r²SCAN predicts that Li4TiIrO6 [C2] has a VBM offset between the two spin channels of 0.18 eV and a spin splitting between the conduction band edges of 1.92 eV.
r2SCAN+U predicts that monoclinic Cs2NaNiF6 [No. 12] has a VBM offset between the two spin channels of 0.81 eV and a spin splitting between the conduction band edges of 1.44 eV.
r²SCAN gives apatite-type Eu5(PO4)3Cl a VBM offset between the two spin channels of 4.84 eV and a spin splitting between the conduction band edges of 0.45 eV.
r2SCAN+U+rVV10 predicts that RbKV2Cl8 [R-3] has a VBM offset between the two spin channels of 1.70 eV and a spin splitting between the conduction band edges of 0.88 eV.
r2SCAN+U predicts that orthorhombic CrVO4 [No. 31] has a VBM offset between the two spin channels of 1.03 eV and a spin splitting between the conduction band edges of 0.22 eV.
r2SCAN+U+rVV10 predicts that KIn2CrCl6 [P21/c] has a VBM offset between the two spin channels of 0.07 eV and a spin splitting between the conduction band edges of 1.21 eV.
r2SCAN+U gives NaCrSi2O6 [C2/c] a VBM offset between the two spin channels of 1.06 eV and a spin splitting between the conduction band edges of 0.86 eV.
r2SCAN+rVV10 gives Re2O4Cl5 [P1] a VBM offset between the two spin channels of 0.80 eV and a spin splitting between the conduction band edges of 0.48 eV.
r2SCAN+U predicts that monoclinic Rb4Fe3F12 [No. 12] has a VBM offset between the two spin channels of 2.06 eV and a spin splitting between the conduction band edges of 1.79 eV.
r²SCAN gives orthorhombic Pu2P3N7 [No. 18] a VBM offset between the two spin channels of 2.17 eV and a spin splitting between the conduction band edges of 1.20 eV.
r²SCAN predicts that triclinic Ag6AuF12 [No. 2] has a VBM offset between the two spin channels of 0.10 eV and a spin splitting between the conduction band edges of 0.50 eV.
r2SCAN+U gives trigonal LiInNpCl6 [No. 163] a VBM offset between the two spin channels of 0.08 eV and a spin splitting between the conduction band edges of 0.71 eV.
r2SCAN+U gives orthorhombic K2BaCu(NO2)6 [No. 69] a VBM offset between the two spin channels of 0.18 eV and a spin splitting between the conduction band edges of 0.75 eV.
r²SCAN predicts that orthorhombic Eu(HF2)2 [No. 70] has a VBM offset between the two spin channels of 7.30 eV and a spin splitting between the conduction band edges of 0.31 eV.
r2SCAN+U gives Mn5(HPO4)2(PO4)2·4H2O [C2/c] a VBM offset between the two spin channels of 0.36 eV and a spin splitting between the conduction band edges of 0.11 eV.
r2SCAN+U predicts that Sr2HoMoO6 [P21/c] has a VBM offset between the two spin channels of 1.82 eV and a spin splitting between the conduction band edges of 0.51 eV.
r²SCAN predicts that monoclinic Fr2ThF7 [No. 15] has a VBM offset between the two spin channels of 0.04 eV and a spin splitting between the conduction band edges of 6.54 eV.
r²SCAN gives trigonal NaLiTcF6 [No. 163] a VBM offset between the two spin channels of 2.76 eV and a spin splitting between the conduction band edges of 1.39 eV.
r2SCAN+rVV10 predicts that monoclinic Np(HF2)F4 [No. 12] has a VBM offset between the two spin channels of 2.44 eV and a spin splitting between the conduction band edges of 0.44 eV.
r2SCAN+U predicts that orthorhombic Na2V3O5(PO4)2 [No. 56] has a VBM offset between the two spin channels of 1.56 eV and a spin splitting between the conduction band edges of 0.28 eV.
r2SCAN+rVV10 gives triclinic Tl2UBr6 [No. 2] a VBM offset between the two spin channels of 1.46 eV and a spin splitting between the conduction band edges of 0.87 eV.
r²SCAN gives Eu2CmTaO6 [P21/c] a VBM offset between the two spin channels of 2.54 eV and a spin splitting between the conduction band edges of 0.31 eV.
r2SCAN+rVV10 gives cubic SrEuAuSb [No. 216] a VBM offset between the two spin channels of 0.50 eV and a spin splitting between the conduction band edges of 0.20 eV.
r2SCAN+U gives monoclinic Cs2Mn(SeO4)2·6H2O [No. 14] a VBM offset between the two spin channels of 1.67 eV and a spin splitting between the conduction band edges of 0.06 eV.